Simulation summary

WScN₃ (space group #11), Mg substitutional on Sc (MgSc), in equilibrium with the phases into which the crystal would decompose; r²SCAN with HSE06 band edges (remark: further charges may be stable); formation energy in the +1 charge state with the Fermi level at the valence band maximum 3.56 eV; formation energy in the 0 charge state with the Fermi level at the valence band maximum 2.77 eV; formation energy in the -1 charge state with the Fermi level at the valence band maximum 3.13 eV